DFT results

formula & symmetry & experimental value & theory & result \\
\hline
lithium copper oxide LiCu2O2 & Pnma & - & r2SCAN+U & hull distance 0.0 meV/atom; density ρ 5.50 g/cc \\
K2Fe(SO4)2·6H2O & P21/c & density 2.169 g/cm³ (monoclinic) & r2SCAN+U & hull distance 0.0 meV/atom; density ρ 2.20 g/cc \\
Cs2IBr7 & I4/mmm & - & r2SCAN+rVV10 & hull distance 50 meV/atom; cohesive energy E_c 2.20 eV per atom; density ρ 3.91 g/cc; E_form (SOC) -0.857 eV per atom \\
Ba2InF8 & C2/m & - & r2SCAN & hull distance 98 meV/atom; cohesive energy E_c 4.49 eV per atom; density ρ 5.38 g/cc \\